DFT results

compound & symmetry & method & remark & total magnetic moment [μB/formula unit] \\
\hline
Y3Sn & Pm-3m & PBEsol & - & 0.00 \\
HfNiSi & P-62m & r2SCAN & - & 0.00 \\
cubic perovskite SrVO3 & - & r2SCAN & - & 1.0 \\
Mn3Ru3In2C2 & P-4m2 & PBEsol & another spin order may be lower & 5.94 \\
BaAcCu2O5 & P4/mmm & r2SCAN & the magnetic order is undecided & 0.00 \\
SbI2Cl & Pnma & r2SCAN+rVV10 & - & 0.00 \\
Zn2Sn2SbP3 & Pmm2 & r2SCAN+rVV10 & - & 0.00 \\
ScZrMnAl3 & R3m & r2SCAN & - & 0.00 \\
Mg3VO4 & Pm-3m & HSE06 & - & 0.00 \\
YCo2Ni3Si3 & Cmcm & r2SCAN & - & 0.00 \\
NiGa31Sb24As8 & Cm & r2SCAN+rVV10 & the magnetic order is undecided & 1.54 \\
CrAsTe3 & C2/m & r2SCAN+rVV10 & - & 0.00 \\
RaTl2Bi2Se2 & R-3m & r2SCAN+rVV10 & - & 0.00 \\
wolframite-type MnMoO4 & P2/c & SCAN & other calculations of this phase find no net moment & 5.00 \\
DySc2Bi & Cmcm & r2SCAN & 4f moments left out & 0.00 \\
ScZrSb & I4/mmm & r2SCAN+rVV10 & - & 0.00 \\
Mn2Fe4CdPb & R-3m & PBE & another spin order may be lower & 14.79 \\
Mn2Fe2PtNi3 & I4mm & LDA & another spin order may be lower & 9.16 \\
SrCuHgF6 & C2 & r2SCAN & - & 1.00 \\
Fe3V2O8 & Cmc21 & HSE06 & - & 0.00 \\
MnCoCuGe2 & Pmma & PBEsol & - & 0.00 \\
Sr3Mn4Si2As2 & I4/mmm & r2SCAN & - & 0.00 \\
ScZrMnAl2Si & Cmc21 & r2SCAN & - & 0.00 \\
Ta2VIr3 & P63/mmc & r2SCAN & - & 0.00 \\
YZr2Co4Zn & R-3m & TM & another spin order may be lower & 1.90 \\
RuSF2 & P21 & r2SCAN+rVV10 & the magnetic order is undecided & 1.0 \\
MgTiPt6 & Fm-3m & r2SCAN & - & 0.00 \\
CsNaCdTe2 & P3m1 & HSEsol & - & 0.00 \\
tolbachite (CuCl2) & C2/m & r2SCAN+rVV10 & - & 0.00 \\
Mn6SSe2Te3 & Pm & BEEF-vdW & not the ground state & 29.82 \\
ZnSi2CN2 & P63mc & r2SCAN+rVV10 & - & 0.00 \\
Fe2Co4TlGa & R-3m & PBEsol & another spin order may be lower & 10.20 \\